DFT results

CaLaAgTe3 (calcium lanthanum silver telluride) [P21/m], Ag-on-Ca antisite defect (Ag_Ca)
functional: r2SCAN+rVV10 with HSE06 band edges
remark: further charges may be stable
charge-state transition level (-1/0) referenced to the VBM: 0.10 eV
charge-state transition level (-1/0) under the CBM: 1.15 eV

lithium(110) [Im-3m]/NbRu(111) [P4/mmm], coincidence cell 2
functional: r2SCAN+rVV10
work per unit area to separate the interface into two free surfaces: 2.78 J/m²
shortest nearest-neighbor distance across the interface: 2.57 Å
work function difference (Li minus NbRu): -1.19 eV

Cs2GeSe3 [C2/m]
functional: HSE06
calculated lowest direct bandgap: 2.79 eV
calculated SOC-corrected band gap: 2.66 eV

Y3Ga4Si2 (yttrium gallium silicide) [C2/m]
functional: r2SCAN
plasma frequency ωp: 3.86 eV
rms electron group velocity at EF: 6.89 ×10⁵ m/s
ρ0λ product: 23.7 ×10⁻¹⁶ Ω m²
plasma frequency along the direction where it is lowest: 3.32 eV
highest plasma frequency ωp in any direction: 4.13 eV
best-axis ρλ: 21.3 ×10⁻¹⁶ Ω m²